monoclinic Cs1 K1 O4 Sb2 in C2 / r2SCAN / wavenumber of the lowest-lying optical phonon at the Brillouin zone centre (negative if imaginary): 56.05 cm-1 / ε_∞ (isotropic average): 3.299 / directionally averaged long-wavelength refractive index: 1.816